* NaLi4I5 in Cmc21: r²SCAN+rVV10 largest squared coupling factor of the longitudinal thickness mode 8.9 %, piezoelectric charge coefficient d33 along the direction of its maximum 32.5 pC/N, highest longitudinal piezoelectric stress constant 0.30 C/m2, largest transverse piezoelectric stress coefficient e31,f of a film clamped in plane 0.32 C/m2, largest g33 over all crystal orientations 574.0 mV m/N, maximum energy harvesting figure of merit e31,f²/ε 2.1 GPa
* Li₂Ge₂O₅ in Ccc2, No. 37: DFT-r2SCAN largest squared coupling factor of the longitudinal thickness mode 4.8 %, piezoelectric charge coefficient d33 along the direction of its maximum 7.3 pC/N, highest longitudinal piezoelectric stress constant 0.56 C/m2, largest transverse piezoelectric stress coefficient e31,f of a film clamped in plane 0.63 C/m2, largest g33 over all crystal orientations 122.8 mV m/N, maximum energy harvesting figure of merit e31,f²/ε 7.3 GPa
* ordered Ba₀.₅Ca₀.₅F₂ in Cmc2₁, No. 36: DFT-r2SCAN largest squared coupling factor of the longitudinal thickness mode 4.5 %, piezoelectric charge coefficient d33 along the direction of its maximum 20.8 pC/N, highest longitudinal piezoelectric stress constant 0.42 C/m2, largest transverse piezoelectric stress coefficient e31,f of a film clamped in plane 0.48 C/m2, largest g33 over all crystal orientations 233.9 mV m/N, maximum energy harvesting figure of merit e31,f²/ε 2.7 GPa
* TiPN₃ in Pmc2₁, No. 26: DFT-r2SCAN largest squared coupling factor of the longitudinal thickness mode 4.7 %, piezoelectric charge coefficient d33 along the direction of its maximum 10.1 pC/N, highest longitudinal piezoelectric stress constant 1.91 C/m2, largest transverse piezoelectric stress coefficient e31,f of a film clamped in plane 1.17 C/m2, largest g33 over all crystal orientations 39.4 mV m/N, maximum energy harvesting figure of merit e31,f²/ε 5.0 GPa
* chalcopyrite-type NaPN₂: DFT-r2SCAN largest squared coupling factor of the longitudinal thickness mode 3.3 %, piezoelectric charge coefficient d33 along the direction of its maximum 5.5 pC/N, highest longitudinal piezoelectric stress constant 0.91 C/m2, largest transverse piezoelectric stress coefficient e31,f of a film clamped in plane 1.61 C/m2, largest g33 over all crystal orientations 60.2 mV m/N, maximum energy harvesting figure of merit e31,f²/ε 23.7 GPa
* RaSiO₃ in Cmc2₁, No. 36: DFT-r2SCAN largest squared coupling factor of the longitudinal thickness mode 0.2 %, piezoelectric charge coefficient d33 along the direction of its maximum 1.5 pC/N, highest longitudinal piezoelectric stress constant 0.15 C/m2, largest g33 over all crystal orientations 19.2 mV m/N, hydrostatic piezoelectric charge coefficient 0.4 pC/N, max. piezoelectric shear coefficient d_shear 2.5 pC/N
* samarium tantalum oxide Sm₃TaO₇ in Ama2, No. 40: DFT-r2SCAN largest squared coupling factor of the longitudinal thickness mode 29.1 %, piezoelectric charge coefficient d33 along the direction of its maximum 38.6 pC/N, highest longitudinal piezoelectric stress constant 4.28 C/m2, largest transverse piezoelectric stress coefficient e31,f of a film clamped in plane 2.37 C/m2, largest g33 over all crystal orientations 81.2 mV m/N, maximum energy harvesting figure of merit e31,f²/ε 17.2 GPa
* KGeIO₆ in P312, No. 149: DFT-r2SCAN largest squared coupling factor of the longitudinal thickness mode 0.0 %, piezoelectric charge coefficient d33 along the direction of its maximum 0.1 pC/N, highest longitudinal piezoelectric stress constant 0.00 C/m2, largest transverse piezoelectric stress coefficient e31,f of a film clamped in plane 0.03 C/m2, largest g33 over all crystal orientations 1.6 mV m/N, maximum energy harvesting figure of merit e31,f²/ε 0.0 GPa
* Na₃Sm₂(BO₃)₃ in Ama2, No. 40: DFT-r2SCAN largest squared coupling factor of the longitudinal thickness mode 4.3 %, piezoelectric charge coefficient d33 along the direction of its maximum 13.3 pC/N, highest longitudinal piezoelectric stress constant 1.03 C/m2, largest transverse piezoelectric stress coefficient e31,f of a film clamped in plane 1.18 C/m2, largest g33 over all crystal orientations 80.8 mV m/N, maximum energy harvesting figure of merit e31,f²/ε 8.8 GPa
* CaZnPCl in P6₃mc, No. 186: r²SCAN+rVV10 largest squared coupling factor of the longitudinal thickness mode 6.1 %, piezoelectric charge coefficient d33 along the direction of its maximum 8.2 pC/N, highest longitudinal piezoelectric stress constant 0.68 C/m2, largest g33 over all crystal orientations 82.3 mV m/N, hydrostatic piezoelectric charge coefficient 10.2 pC/N, max. piezoelectric shear coefficient d_shear 5.1 pC/N
* CaBO₂(OH) in P2₁, No. 4: DFT-r2SCAN largest squared coupling factor of the longitudinal thickness mode 1.0 %, piezoelectric charge coefficient d33 along the direction of its maximum 1.9 pC/N, highest longitudinal piezoelectric stress constant 0.34 C/m2, largest transverse piezoelectric stress coefficient e31,f of a film clamped in plane 0.21 C/m2, largest g33 over all crystal orientations 33.2 mV m/N, maximum energy harvesting figure of merit e31,f²/ε 0.7 GPa
* lithium tin bromide LiSnBr₃ in P6₃, No. 173: r²SCAN+rVV10 largest squared coupling factor of the longitudinal thickness mode 13.8 %, highest longitudinal piezoelectric stress constant 1.17 C/m2, largest transverse piezoelectric stress coefficient e31,f of a film clamped in plane 1.26 C/m2, maximum energy harvesting figure of merit e31,f²/ε 4.8 GPa, hydrostatic piezoelectric charge coefficient 55.1 pC/N, max. thickness-shear k² 8.1 %
* CsKTeS2 in Cmc21: r²SCAN+rVV10 largest squared coupling factor of the longitudinal thickness mode 6.8 %, piezoelectric charge coefficient d33 along the direction of its maximum 13.9 pC/N, highest longitudinal piezoelectric stress constant 0.42 C/m2, largest transverse piezoelectric stress coefficient e31,f of a film clamped in plane 0.26 C/m2, largest g33 over all crystal orientations 164.6 mV m/N, maximum energy harvesting figure of merit e31,f²/ε 1.1 GPa
* rubidium potassium terbium chloride RbK₂TbCl₆ in R3, No. 146: DFT-r2SCAN largest squared coupling factor of the longitudinal thickness mode 6.8 %, piezoelectric charge coefficient d33 along the direction of its maximum 28.0 pC/N, highest longitudinal piezoelectric stress constant 0.26 C/m2, largest transverse piezoelectric stress coefficient e31,f of a film clamped in plane 0.18 C/m2, largest g33 over all crystal orientations 440.4 mV m/N, maximum energy harvesting figure of merit e31,f²/ε 0.6 GPa
* potassium silver bismuth chloride K₂AgBiCl₆ in R3, No. 146: r²SCAN+rVV10 largest squared coupling factor of the longitudinal thickness mode 6.8 %, highest longitudinal piezoelectric stress constant 0.44 C/m2, hydrostatic piezoelectric charge coefficient 16.4 pC/N
* Na₄Al₃Ti₃O₁₂Cl in P-43n, No. 218: DFT-r2SCAN largest squared coupling factor of the longitudinal thickness mode 0.6 %, piezoelectric charge coefficient d33 along the direction of its maximum 3.0 pC/N, highest longitudinal piezoelectric stress constant 0.15 C/m2, largest transverse piezoelectric stress coefficient e31,f of a film clamped in plane 0.13 C/m2, largest g33 over all crystal orientations 61.3 mV m/N, maximum energy harvesting figure of merit e31,f²/ε 0.4 GPa